Formula	Functional	Interface energy [J/m²]
Si (111)–Ru2Si interface, with interfacial In	DFT (r2SCAN)	0.29
InGaAs2 (110)–V3Si interface	DFT (r2SCAN)	0.88
ZnO (10-10)–Ir interface	DFT (r2SCAN)	2.54
MgGa2 on Ge(001)	DFT (r2SCAN)	0.54
Ga2AsSb (001)–CrB interface	DFT (r2SCAN)	1.84
TiSi2 on Ga2AsP(110)	DFT (r2SCAN)	1.10